First-principles data

When PdFe₂MgO₆ in R3 is calculated with r2SCAN+U, the Cv (T = 50 K) is 14 J/(mol K), the Cv (T = 100 K) is 59 J/(mol K), the Cv (T = 200 K) is 142 J/(mol K), the Cv (T = 298 K) is 187 J/(mol K), the Cv (T = 600 K) is 231 J/(mol K) and the Cv (T = 1000 K) is 242 J/(mol K).
When Rh₅Mg₂P₃ in Cmc2₁ is calculated with r²SCAN, the E_above_hull is 78 meV/atom, the cohesive energy per atom is 4.83 eV atom⁻¹, the electronic density of states at the Fermi level N(E_F) is 0.29 per eV per atom, the γ_band is 6.9 mJ/(mol K²) and the density is 7.72 g/cm3.
When the NiSn-based alloy with site fractions of 3/10 Pt on the Ni sublattice and 3/10 Zn on the Sn sublattice is calculated with r²SCAN (remark: it fails the test of stability), the relative volume of formation is -5.05 %, the formation enthalpy ΔH_f is -0.2834 eV/atom and the signed distance to the convex hull of competing phases (negative if stable) is 0.1027 eV/atom.
We ran r²SCAN on Ga₂Zn₃Zr₃ in Cmcm and found that its E_above_hull is 55 meV/atom, its cohesive energy per atom is 3.87 eV atom⁻¹, its electronic density of states at the Fermi level N(E_F) is 0.57 per eV per atom, its γ_band is 10.72 mJ/(mol K²) and its density is 7.17 g/cm3.